Simulation summary

Measurements on unstrained Ag2CO3 (monoclinic, P21/m) find a band gap of 2.5 eV. DD-r²SCANH gives Ag2CO3 in P21/m (-0.75% uniaxial strain along [100]) a calculated band gap of 2.5 eV.